{"compound": "K2Ni(SO4)2·6H2O", "space_group": "P21/c", "system": "(001) surface, ending in H over half a plane of H, OH, 2 O, KH and SO2H", "method": "r2SCAN+U", "position of filled surface states above the valence band edge [eV]": 0.72, "energy of the lowest unoccupied surface state below the CBM [eV]": 0.40, "tensile surface stress τ averaged over in-plane directions [N/m]": 0.1}
{"compound": "calcium copper oxide CaCu2O4", "space_group": "I41/a, No. 88", "system": "(110)-oriented surface, terminated by a half layer of Ca over O", "method": "r²SCAN", "position of filled surface states above the valence band edge [eV]": 0.52, "energy of the lowest unoccupied surface state below the CBM [eV]": 0.16, "tensile surface stress τ averaged over in-plane directions [N/m]": 1.5}